CoMgCuO3 (space group P2_1/m) by r2SCAN+U → net moment per formula unit 0.00 μB
CrMoO3 (space group R3c) by DFT (r2SCAN) → net moment per formula unit 0.00 μB
Fe13Al (space group P4/mmm) by DFT (r2SCAN) → net moment per formula unit 33.76 μB
tolbachite (CuCl2) (space group C2/m) by r2SCAN+D3 (remark: in its own antiferromagnetic order) → net moment per formula unit 0.00 μB
Sr2SiAs2TeO12 (space group C2/m) by hybrid DFT (HSE06) → net moment per formula unit 0.00 μB
RbBe2MoF8 (space group R-3) by r2SCAN+U → net moment per formula unit 3.0 μB
CsLuI3 (space group P63/mmc) by hybrid DFT (HSE06) → net moment per formula unit 0.00 μB
Fe3Co5 (space group Pmmm) by DFT (PBEsol) (remark: another spin order may be lower) → net moment per formula unit 16.55 μB
MoWV2S8 (space group P-6m2) by hybrid DFT (HSE06) (remark: another spin order may be lower) → net moment per formula unit 2.00 μB
Ga3La5Ba (space group P1) by DFT (r2SCAN) (remark: the magnetic order is undecided) → net moment per formula unit 1.25 μB
CuSbF5 (space group C2/c) by r2SCAN+rVV10 → net moment per formula unit 0.00 μB
Ni2Mn (space group I4_1/amd) by DFT (r2SCAN) → net moment per formula unit 4.89 μB
Al5GaV2 (space group P-4m2) by DFT (r2SCAN) → net moment per formula unit 0.00 μB
Hg2GeTe4 (space group I-4) by DFT (r2SCAN) → net moment per formula unit 0.00 μB
cobaltous sulfide (space group F-43m) by r2SCAN+rVV10 → net moment per formula unit 0.00 μB
Bi2Mg2Ba (space group P3m1) by r2SCAN+rVV10 → net moment per formula unit 0.00 μB
Pt8NbTi (space group P4/m) by DFT (r2SCAN) → net moment per formula unit 0.00 μB
YOsO4 (space group P2/c) by DFT (r2SCAN) → net moment per formula unit 0.00 μB
Ge7Se12F4 (space group P-4) by r2SCAN+rVV10 → net moment per formula unit 0.00 μB
FeV (space group Imma) by DFT (PBEsol) (remark: another spin order may be lower) → net moment per formula unit 0.77 μB
NiLu3O6 (space group Cmc2_1) by PBE+U → net moment per formula unit 3.0 μB
MnI2Br5 (space group I4) by r2SCAN+rVV10 → net moment per formula unit 0.00 μB
Hf2CTe (space group P63/mmc) by DFT (r2SCAN) → net moment per formula unit 0.00 μB
CaRh6SbAs3 (space group P-6m2) by DFT (PBEsol) → net moment per formula unit 0.00 μB